First-principles data

According to r2SCAN meta-GGA, lanthanum magnesium platinum germanide (LaMgPtGe2) [I-4m2] has a volume of 20.0 Å³/atom.
According to r2SCAN meta-GGA, calcium platinum arsenide (Ca3Pt2As3) [Cmcm] has a mean interband ε2 from 800 to 2500 nm of 12.
According to PBEsol+SOC, FrCsAgGaCl6 [F-43m] has a mean electron effective mass of 0.25 m_e.
At the r2SCAN meta-GGA level, Ba2PdZn3Sn4 [P-4m2] shows an electrons per atom (filled shells, Ba 5p) of 6.0, a band centre from the Fermi level (filled shells, Ba 5p) of -13.67 eV, an electrons per atom (filled shells, Pd 4d) of 9.5, a band centre from the Fermi level (filled shells, Pd 4d) of -2.85 eV, an electrons per atom (filled shells, Zn 3d) of 10 and a band centre from the Fermi level (filled shells, Zn 3d) of -7.54 eV.
At the r²SCAN+rVV10 level, CHF2KO4S2 [P21/c] shows a field gradient Vzz (K) of 1.23 ×10²¹ V/m², a field gradient's asymmetry (K) of 0.91, a quadrupole coupling size (K) of 1.80 MHz, a highest NQR line (K) of 1.01 MHz, a field gradient Vzz (H) of 2.81 ×10²¹ V/m² and a field gradient's asymmetry (H) of 0.18.
At the HSE06 hybrid DFT level, yttrium indium oxide (Y3InO) [Pm-3m] shows a lowest optical phonon at the zone centre (negative if imaginary) of 113.6 cm⁻¹.
At the DFT (PBEsol) level, La2PSe [R-3m] shows a volume of 27.0 Å³/atom.
According to r2SCAN meta-GGA, iron nitride (FeN2) [Pnnm] has a field gradient Vzz (Fe) of 11.8 ×10²¹ V/m², a field gradient's asymmetry (Fe) of 0.76, a field gradient Vzz (N) of 4.01 ×10²¹ V/m², a field gradient's asymmetry (N) of 0.24, a quadrupole coupling size (N) of 1.98 MHz and a highest NQR line (N) of 1.61 MHz.
According to DFT (PBEsol), cesium lithium selenide (CsLiSe) [P-6m2] has a bulk modulus of 23 GPa.
According to r2SCAN meta-GGA, Ce2O2Se [Pnnm] has a density of 6.55 g/cm³, an energy above competing phases of -85 meV/atom and a cohesive energy of 6.55 eV/atom.
At the r2SCAN meta-GGA level, the (11-20) surface of chromium telluride (Cr2Te3) [P-31c] shows a work function of 5.31 eV.
At the r²SCAN with HSE06 band edges level, a film of sodium on indium phosphide (001) (remark: this method failed a lab check: a barrier's change between two contacts on one III–V crystal; this method failed a lab check: a barrier's change between two nitrides or other such compounds on Si or Ge) shows an electron barrier of 0.18 eV and a hole barrier of 1.15 eV.